First-principles data

| compound | symmetry | theory | result |
|---|---|---|---|
| BiGaO3 | Cm | r2SCAN+D3(BJ)-ATM | volume of the conventional unit cell 128.7 Å³; number of formula units Z 2 |
| Cu3Ni4O7 | R3 | r2SCAN | volume of the conventional unit cell (hexagonal axes) 384.7 Å³; number of atoms in the cell 42; volume per atom 9.160 Å³ |
| ScPO4 | I-4 | PBE | volume of the conventional unit cell (12 atoms) 265.1 Å³; volume per atom 22.09 Å³ |
| FeCo5 | P-62m | EAM (force field) | volume of the conventional unit cell (6 atoms) 66.99 Å³ |
| B3 zinc oxide | - | r2SCAN+rVV10 | volume of the conventional unit cell (8 atoms) 94.13 Å³ |
| InAl4P2As3 | Imm2 | r2SCAN | volume of the conventional unit cell (20 atoms) 458.0 Å³ |
| Cd3ZnSSe3 | P3m1 | MACE-MPA-0 (machine-learned potential) | volume of the conventional unit cell 220.5 Å³; number of atoms in the cell 8; volume per atom 27.56 Å³ |
| LiPd3Al6 | P-3m1 | r2SCAN | volume of the conventional unit cell 158.8 Å³; number of atoms in the cell 10 |